Calculated properties

| Crystal | Space group | Case | Functional | Remark | Result |
|---|---|---|---|---|---|
| Ni9Sn2S2 | I-4m2 | - | r²SCAN | - | mean Bader charge (Ni) 0.03 e; mean Bader charge (Sn) 0.56 e; mean Bader charge (S) -0.68 e |
| hexagonal Nd(OH)$_{3}$ | - | - | r²SCAN | - | mean phonon frequency (Nd) 142 cm-1; mean phonon frequency (O) 375 cm-1; mean phonon frequency (H) 1583 cm-1 |
| CaAl2O4 | C2 | - | DD-RSH-CAM | - | theoretical band gap 8.30 eV |
| TlCuPuSeS$_{2}$ | P2$_{1}$/m, no. 11 | - | HSE06 | - | theoretical gap of one spin 2.73 eV |
| Y$_{3}$Ga$_{5}$O$_{12}$ | Ia$\bar{3}$d, no. 230 | yttrium-site magnesium | r²SCAN with HSE06 band edges | further charges may be stable | emission width at 300 K (electron capture at charge 0) 0.68 eV |
| CdCN$_{2}$ | R$\bar{3}$m, no. 166 | under +1.5% shear between [0001] and [11$\bar{2}$0] | r²SCAN | - | lowest optical phonon at the zone centre (negative if imaginary) 195.8 cm⁻¹ |
| RbBa$_{2}$NpS$_{5}$ | Immm, no. 71 | - | r²SCAN+rVV10 | - | energy above hull 81 meV/atom; cohesive energy 4.77 eV/atom; density 4.42 g/cm³; formation energy with spin-orbit coupling -1.936 eV/atom |
| NaAmS$_{2}$ | R$\bar{3}$m, no. 166 | - | r²SCAN | - | site moments (Am) 5.88 μB; site moments (S) -0.12 μB |
| Fe5B3 | I4/mcm | - | r²SCAN | - | bulk modulus 226 GPa |
| Sr3Pd2 | R-3 | - | r²SCAN | - | states at the Fermi level 0.39 per eV per atom |
| Ba2Mg(CO3)3 | P31c | (10-10) surface | r²SCAN | - | surface energy 0.65 J/m2 |
| BaAs2 | Pc | - | r²SCAN+rVV10 | - | spontaneous polarisation 2.5 μC/cm²; switching barrier upper bound 4.0 meV/atom; polar well depth upper bound 4.0 meV/atom; ideal switching field upper bound 13.9 MV/cm; non-polar reference's energy above the crystal 4.0 meV/atom |